We ran HSE06+BSE on tetragonal CaTa2O6 [#123] and found that its refractive index at 589 nm with excitons is 2.280. When tetragonal TeSeO4 [#86] is calculated with r²SCAN+D4, the net moment is 0.00 μB per atom. When monoclinic Tl2WBr4Cl2 [#12] is calculated with r²SCAN+U+rVV10, the volume is 29.0 Å³ per atom. We ran DFT-r2SCAN on orthorhombic Sr3In3Sn8 [#71] and found that its unscreened plasma energy of free electrons is 4.13 eV, its least unscreened plasma energy over polarisations is 3.33 eV, its lowest plasmon is 11.75 eV, its plasmonic quality −ε1/ε2 at 633 nm is 0.48, its sunlight absorbed by an opaque piece is 30 % and its daylight through a 10 nm film is 18 %. We ran DFT-r2SCAN on tetragonal Cu2MgSnS4 [#121] and found that its calculated least direct gap is 0.62 eV and its calculated band gap with spin-orbit coupling is 0.59 eV. Experimentally, it has a band gap of 1.6 eV. When rhombohedral UNbC2 [#166] is calculated with DFT-r2SCAN, the energy of formation is -0.55 eV per atom. When a neutral germanium-site vacancy in tetragonal La2AuGe [#123] (32 atoms/cell) is calculated with optPBE-vdW, the density of states within about 0.4 eV of the Fermi level is 0.888 states/eV per atom. We ran DFT-r2SCAN on orthorhombic Mn3Zn11 [#71] and found that its elastic constant (C44) is 47.7 GPa, its elastic constant (C55) is 56.5 GPa and its elastic constant (C66) is 57.9 GPa. When Rb2U3MoO12 [C2/m] is calculated with DFT-HSE06, the sizes of the largest moments within atomic spheres (Mo) is 1.00 μB. We ran PBEsol+U on tetragonal EuCuTeF [#129] and found that its net moment is 1.75 μB per atom. We ran DFT-r2SCAN on tetragonal La5Pd2Sn [#140] and found that its net spin moment (with spin-orbit coupling) is 0.90 μB per formula unit. When orthorhombic Rb2AgAsS4 [#70] is calculated with DFT-r2SCAN, the energy of formation is -0.69 eV per atom.